Simulation summary

r²SCAN run on In2LaKI5Cl (P1) finished: volume of the conventional unit cell = 466.2 Å³, number of formula units Z = 1
r²SCAN run on HfCrCN (Fdd2) finished: volume of the conventional unit cell (Z = 8) = 346.2 Å³
r²SCAN run on Zr3B4P (P-6m2) finished: volume of the conventional unit cell = 97.76 Å³, number of atoms in the cell = 8
r²SCAN run on Bi4Y2La3Sb (Imm2) finished: volume of the conventional unit cell (Z = 2) = 689.0 Å³
r2SCAN+D4 run on PHF4 (Cmcm) finished: volume of the conventional unit cell (24 atoms) = 292.3 Å³
revTPSS run on fcc Cu finished: volume of the conventional unit cell (4 atoms) = 44.79 Å³, volume per atom = 11.20 Å³
r²SCAN run on PtCrK4F12 (R-3m) finished: volume of the conventional unit cell (hexagonal axes) = 826.5 Å³, number of atoms in the cell = 54, volume per atom = 15.31 Å³
PET-MAD-S 1.6 (machine-learned potential) run on β-MoGe2 finished: volume of the conventional unit cell (Z = 2) = 90.16 Å³